Computed values

compound	space group	system	method	remark	net magnetization [μB per atom]
Ra2AmTaO6	I4/m	-	DFT-r2SCAN	-	0.60
Y5Ir3	P4/ncc	-	DFT-r2SCAN	-	0.00
K3Zn2CoF9	P-3m1	-	r2SCAN+U	-	0.00
Fe3Pt4Cu	P4/mmm	-	MVS	-	1.36
Mg6TiO8	Fm-3m	-	r2SCAN+rVV10	-	0.00
Co2P2O7	C2/m	-	DFT (LDA)	-	0.55
MnTi2Se4	C2/m	spins 120° spiral	DFT-PBEsol	-	0.00
Na2UHf2Te6	C2/m	-	r2SCAN+rVV10	-	0.32
PdSbO4	Cmmm	-	DFT-r2SCAN	-	0.00
VZr2TiN4	Cmmm	lattice parameters set to HfZr2TiN4 values	mTASK	doubtful	0.20
Pt7Ni2	-	(11-20) film, ~7 Å slab cut parallel to the {211} planes of the cubic parent structure	DFT-r2SCAN	-	0.47
AgMnPO5	P-1	-	DFT-PBEsol	-	0.00